DFT results

4H-SiC, complex formed by substitutional magnesium on the silicon site and substitutional boron on the silicon site
functional: r2SCAN
remark: B_Si–Mg_Si can rearrange into a lower defect
lowest energy found relative to the nearest-neighbour configuration for defects 4.36 Å apart in charge state -3: -0.30 eV